Simulation summary

* fluorite-type CuAl$_2$: EAM (force field) unit cell volume (12 atoms) 204.2 Å³